DFT results

At the r2SCAN with HSE06 band edges level, interstitial H in Y4C7 (P21/c) (in the growth that favours it most) shows a midgap formation energy of -0.09 eV.
At the r2SCAN with HSE06 band edges level, Te vacancy in Y2O2Te (I4/mmm) (in the growth that favours it most) (remark: further charges may be stable; Its formation energy is below zero at every Fermi level, so either the crystal takes up this defect in bulk, or a competing phase that would limit it isn't listed) shows a midgap formation energy of -1.60 eV.
According to r2SCAN with HSE06 band edges, Si on Sb's site in Sr3Al3Ge2SbO14 (P321) (in the growth that favours it most) (remark: further charges may be stable) has a midgap formation energy of 1.74 eV.
According to r2SCAN with HSE06 band edges, Br on S's site in YPS (Pnma) (site 4c at 0.49 0.25 0.69, in the growth that favours it most) has a midgap formation energy of 0.15 eV.